Computed values

Crystal	Symmetry	Functional	Result
MnCuAu2	P4/mmm	r²SCAN	Bader volume averaged over Mn sites 10.8 Å3; Bader volume averaged over Cu sites 11.4 Å3; Bader volume averaged over Au sites 19.9 Å3
C12H12Br2CuN2O3	P-1	r²SCAN+rVV10	electric field gradient V_zz at Cu -3.35 ×10²¹ V/m²; (V_xx − V_yy)/V_zz at the Cu site 0.78; size of the Cu NMR quadrupolar coupling C_Q 17.8 MHz; highest NQR transition frequency for Cu 9.78 MHz